Simulation summary

Compound  Space group  Theory  Result
Na₃Nb₄O₁₂  No. 1  r2SCAN  cell volume V 240.2 Å³; number of atoms in the cell 19
ordered AlP₀.₈Sb₀.₂  No. 82  PBEsol  unit cell volume 439.0 Å³; number of atoms in the cell 20; volume per atom 21.95 Å³
Ca₂CdMg  No. 225  r2SCAN  volume of the unit cell 468.8 Å³; number of formula units Z 4
AcFI₂  No. 160  r²SCAN+rVV10  conventional cell volume (hexagonal axes) 403.1 Å³; number of atoms in the cell 12
ZrRuNiSi2  I-4m2  PET-OMAD-S (machine-learned potential)  cell volume 143.0 Å³; number of formula units Z 2
Mo₃NbTe₈  No. 187  rev-vdW-DF2  conventional cell volume (12 atoms) 307.6 Å³
Hf₃S₅Se₃Sn  No. 156  r²SCAN+D3(BJ)  cell volume V (12 atoms) 283.0 Å³
LiN₂NiZr  No. 156  r2SCAN  volume of the unit cell (5 atoms) 51.15 Å³
AlO₈Sc₃Zn₂  No. 166  r2SCAN  unit-cell volume (hexagonal axes, Z = 3) 475.8 Å³
CoFeInNb  No. 216  r2SCAN  volume of the conventional unit cell (16 atoms) 237.4 Å³
La3Ni2Au  P4/mmm  HSE06  unit-cell volume (6 atoms) 142.5 Å³; volume per atom 23.75 Å³
lorandite (AsS₂Tl)  -  optB88-vdW  unit cell volume (32 atoms) 854.4 Å³